Computed values

Q: What does r²SCAN+rVV10 give for Pt3S4 (Fmmm)?
A: The ratio of the second-largest to the largest principal plasma energy is 0.96, the solar absorption efficiency of a flat surface is 68 %, the visible light transmission (VLT) at 10 nm film thickness is 53 %, the localised surface plasmon Q factor (−ε1/ε2) for 633 nm light is 0.00, the reflectance (633 nm) is 28 % and the reflectance difference between polarizations at 633 nm is 12 points.